Calculated properties

Within PBEsol, MgSiP2O8 (C2/m) is found to have a unit cell volume (Z = 2) of 241.3 Å³ and a volume per atom of 10.05 Å³. Within r2SCAN, A-type Ce2O3 is found to have a unit cell volume of 78.70 Å³ and a number of formula units Z of 1. tetragonal RuMo (P4/nmm) was studied in AM05, where its unit cell volume equals 58.44 Å³, its number of formula units Z equals 2 and its volume per atom equals 14.61 Å³. Within r2SCAN, orthorhombic TiThN2 (Pmmn) is found to have a unit cell volume (8 atoms) of 107.8 Å³. Within EAM (force field), tetragonal W2Ta (I4/mmm) is found to have a unit cell volume (6 atoms) of 98.65 Å³. Within r2SCAN, La2FeZnO6 (R-3) (remark: doubtful) is found to have a unit cell volume (hexagonal axes) of 357.8 Å³ and a number of formula units Z of 3. Within PBE, rhombohedral InP (R-3m) is found to have a unit cell volume (hexagonal axes) of 318.1 Å³, a number of atoms in the cell of 12 and a volume per atom of 26.51 Å³. Within PBEsol, Ba2ZnN2 (I4/mmm) is found to have a unit cell volume (Z = 2) of 217.9 Å³.